When BaSr<sub>3</sub>Bi<sub>4</sub>O<sub>12</sub> (P1) is calculated with r2SCAN meta-GGA, the unit cell volume is 315.6 Å³ and the number of atoms in the cell is 20.